Ba$_{3}$Zr$_{2}$O$_{7}$ (I4/mmm) | r²SCAN | cell volume: 386.1 Å³ | number of atoms in the cell: 24 | volume per atom: 16.09 Å³
PrZnGeO (P4/nmm) | r²SCAN | cell volume (8 atoms): 152.2 Å³ | volume per atom: 19.02 Å³
CrAlB$_{3}$ (Cm) | MACE-MPA-0 (machine-learned potential) | cell volume (Z = 2): 89.43 Å³ | volume per atom: 8.943 Å³
ScAlN$_{2}$ (R3m) | LDA | cell volume (hexagonal axes): 144.4 Å³ | number of formula units Z: 3
HgVO3 (P-1) | r2SCAN+D4 | cell volume (Z = 2): 143.1 Å³
La$_{5}$Tl$_{2}$Bi$_{2}$ (Cmce) | r²SCAN | cell volume (36 atoms): 1251 Å³
LiLa4CuO8 (Cmmm) | r²SCAN | cell volume: 365.7 Å³ | number of formula units Z: 2
YLuPBiO$_{8}$ (I$\bar{4}$m2) | GGA-PBEsol | cell volume (24 atoms): 324.4 Å³
Pb$_{3}$CdTe$_{4}$ (C2/m) | PET-OMat-S (machine-learned potential) | cell volume (16 atoms): 539.8 Å³
Nb$_{2}$AuC (P6$_{3}$/mmc) | TM | cell volume: 117.9 Å³ | number of atoms in the cell: 8 | volume per atom: 14.73 Å³
CO$_{2}$ (P4$_{2}$/mnm) | r2SCAN+D3(BJ) | cell volume: 81.20 Å³ | number of atoms in the cell: 6
Cu₂Si₂Sm (I4/mmm, No. 139) | r²SCAN | cell volume: 160.0 Å³ | number of formula units Z: 2
TiP$_{2}$S$_{6}$ (Fdd2) | vdW-DF3-opt2 | cell volume: 1758 Å³ | number of atoms in the cell: 72
Sc$_{2}$CoSn$_{6}$ (Cmmm) | r2SCAN+rVV10 | cell volume (18 atoms): 395.6 Å³
AgInTe$_{2}$ (I$\bar{4}$2d) | revTPSS | cell volume: 540.6 Å³ | number of atoms in the cell: 16
Ca$_{2}$FeN$_{2}$ (C2/m) | r²SCAN | cell volume (20 atoms): 311.6 Å³ | volume per atom: 15.58 Å³